DFT results

PBEsol predicts that B1 LuS has a unit cell volume (8 atoms) of 149.5 Å³. PBEsol gives Heusler Ag2InPr (remark: not the ground state) a unit cell volume (Z = 4) of 344.9 Å³. PBE gives beta-SSn a unit cell volume (Z = 4) of 199.0 Å³. r2SCAN predicts that AlCNSi (Pmn21, no. 31) has a unit cell volume of 83.12 Å³ and a number of atoms in the cell of 8. PET-OMat-S (machine-learned potential) gives Cu3Sn (Pmmn, no. 59) a unit cell volume of 115.8 Å³ and a number of atoms in the cell of 8. r2SCAN gives C3MnN3Na (R-3, no. 148) a unit cell volume (hexagonal axes) of 698.4 Å³ and a number of formula units Z of 6. r2SCAN+rVV10 predicts that chalcopyrite InLiTe2 (I-42d, no. 122) has a unit cell volume (Z = 4) of 522.6 Å³. AM05 predicts that Ni6GeSi2 (P-6) has a unit cell volume (Z = 1) of 98.47 Å³ and a volume per atom of 10.94 Å³. r2SCAN predicts that Cu2InPd4Sn (Cmmm, no. 65) has a unit cell volume of 244.3 Å³, a number of atoms in the cell of 16 and a volume per atom of 15.27 Å³. MS-PBEl gives PtRh2Sc3 (P4/mmm, no. 123) a unit cell volume of 102.9 Å³ and a number of atoms in the cell of 6. PBEsol predicts that Hf4PdSbTi2 (Pm, no. 6) has a unit cell volume (Z = 1) of 150.6 Å³. PBEsol predicts that KS2Sb (P-3m1, no. 164) has a unit cell volume of 102.5 Å³ and a number of atoms in the cell of 4. r2SCAN+rVV10 gives O5V2 (P4, no. 75) a unit cell volume of 339.1 Å³ and a number of atoms in the cell of 28. SevenNet-l3i5 (machine-learned potential) gives GeO6TaY (P-31c, no. 163) a unit cell volume of 225.5 Å³ and a number of atoms in the cell of 18. r2SCAN+rVV10 gives Ga2O3Sn (P2/m, no. 10) a unit cell volume (Z = 12) of 960.5 Å³ and a volume per atom of 13.34 Å³. PBEsol predicts that AsCu5 (R32, no. 155) has a unit cell volume (hexagonal axes) of 220.6 Å³ and a number of atoms in the cell of 18.